Computed values

cubic boron monoarsenide in F-43m, #216 was studied in r²SCAN+D3(BJ), where its volume of the unit cell (Z = 4) equals 108.3 Å³ and its volume per atom equals 13.54 Å³.
Within SevenNet-l3i5+D3(BJ) (machine-learned potential), tetragonal YOF in P4/nmm is found to have a unit cell volume (Z = 2) of 81.41 Å³.
Pd3HgTlSe2 in R-3m was studied in DFT-r2SCAN, where its cell volume (hexagonal axes, 21 atoms) equals 433.4 Å³.
Ni<sub>5</sub>PdSb<sub>2</sub> in I-4m2, #119 was studied in DFT-r2SCAN, where its cell volume V equals 212.3 Å³ and its number of formula units Z equals 2.